Calculated properties

r2SCAN gives Ba2 Cu1 O4 [#139] a mean on site force constant (Ba) of 120 N/m, a mean on site force constant (Cu) of 269 N/m and a mean on site force constant (O) of 102 N/m.
r2SCAN gives La2 O6 Sn1 Sr1 [#148] a mean on site force constant (Sr) of 159 N/m, a mean on site force constant (La) of 183 N/m, a mean on site force constant (Sn) of 413 N/m and a mean on site force constant (O) of 149 N/m.
r²SCAN+U gives F1 Li1 Na1 Ni1 O4 P1 [#14] a mean on site force constant (Na) of 47 N/m, a mean on site force constant (Li) of 68 N/m, a mean on site force constant (Ni) of 216 N/m, a mean on site force constant (P) of 1020 N/m, a mean on site force constant (O) of 340 N/m and a mean on site force constant (F) of 114 N/m.
r2SCAN gives Cu3 S2 Te2 V1 [#35] a mean on site force constant (Cu) of 88 N/m, a mean on site force constant (V) of 294 N/m, a mean on site force constant (Te) of 141 N/m and a mean on site force constant (S) of 164 N/m.
r2SCAN predicts that Ga1 Mg1 O4 Rh1 [#74] has a mean on site force constant (Mg) of 196 N/m, a mean on site force constant (Ga) of 318 N/m, a mean on site force constant (Rh) of 529 N/m and a mean on site force constant (O) of 249 N/m.
r2SCAN predicts that Co1 Hf4 P1 [#124] has a mean on site force constant (Hf) of 141 N/m, a mean on site force constant (Co) of 110 N/m and a mean on site force constant (P) of 128 N/m.
r²SCAN+U+rVV10 predicts that Cr2O5 [Pmmn] has a mean on site force constant (Cr) of 705 N/m and a mean on site force constant (O) of 284 N/m.
r2SCAN gives Al2 S3 [#141] a mean on site force constant (Al) of 158 N/m and a mean on site force constant (S) of 157 N/m.